DFT results

| compound | symmetry | functional | result |
|---|---|---|---|
| CrNiRh₆ | P4/mmm, No. 123 | DFT (r2SCAN) | T_Curie 696 K; magnetic transition temperature from mean-field theory (MFT) 851 K; ΘCW 851 K; width of the magnon spectrum 272 meV |
| Ti₃Fe₄Zn | P4/mmm, No. 123 | DFT (r2SCAN) | T_Curie 1180 K; magnetic transition temperature from mean-field theory (MFT) 1510 K; ΘCW 1430 K |
| Y₁₂Co₆Pb | Im-3, No. 204 | DFT (r2SCAN) | T_Curie 203 K; magnetic transition temperature from mean-field theory (MFT) 346 K; ΘCW 346 K |
| KCrV₂O₇ | P2/c, No. 13 | r2SCAN+U | T_Curie 12 K; magnetic transition temperature from mean-field theory (MFT) 24 K; ΘCW 24 K; width of the magnon spectrum 6.9 meV |
| CaCr₂F₁₂ | P-1, No. 2 | r2SCAN+U+rVV10 | T_Curie 4.0 K; magnetic transition temperature from mean-field theory (MFT) 6.9 K; ΘCW 6.9 K; width of the magnon spectrum 7.7 meV; spin-wave stiffness coefficient 7.4 meV Å²; magnetic exchange stiffness (Aex) 0.03 pJ/m |
| K₂IrH₂F₈ | P2₁/c, No. 14 | DFT (r2SCAN) | T_Curie 0.36 K; magnetic transition temperature from mean-field theory (MFT) 0.52 K; ΘCW 0.52 K; width of the magnon spectrum 0.51 meV; spin-wave stiffness coefficient 1.4 meV Å²; magnetic exchange stiffness (Aex) 0.00 pJ/m |
| GaCrTaO₆ | P4₂nm, No. 102 | r2SCAN+U | T_Curie 14 K; magnetic transition temperature from mean-field theory (MFT) 19 K; ΘCW 19 K; width of the magnon spectrum 9.3 meV; spin-wave stiffness coefficient 22 meV Å²; magnetic exchange stiffness (Aex) 0.19 pJ/m |
| CaCr₂S₄ | Imma, No. 74 | DFT (r2SCAN) | T_Curie 134 K; magnetic transition temperature from mean-field theory (MFT) 249 K; ΘCW 249 K; width of the magnon spectrum 69 meV; spin-wave stiffness coefficient 48 meV Å²; magnetic exchange stiffness (Aex) 0.84 pJ/m |